Calculated properties

CsRbS (P4₂/mmc); PET-OMAD-S (machine-learned potential); conventional cell volume (6 atoms) 242.7 Å³
zinc-blende beryllium sulphide; r2SCAN+rVV10; conventional cell volume (Z = 4) 115.1 Å³
ZnGa2S4 (Pnma); HSE06+D3; cell volume (28 atoms) 580.2 Å³; volume per atom 20.72 Å³
AuKLa₂O₄ (P3̄m1); r2SCAN; unit cell volume 151.5 Å³; number of formula units Z 1
CaAl2Ge2 (P-3m1); PBEsol; volume of the conventional unit cell (Z = 1) 106.5 Å³
Co₃IrNa₄Te₈ (R3̄m); r2SCAN; unit-cell volume (hexagonal axes) 1364 Å³; number of atoms in the cell 48
CdMg (Fd3̄m); PET-OMat-S (machine-learned potential); conventional cell volume 351.0 Å³; number of formula units Z 8
Ta10AlZn (C2/m); PET-OMat-S (machine-learned potential); unit cell volume (24 atoms) 426.0 Å³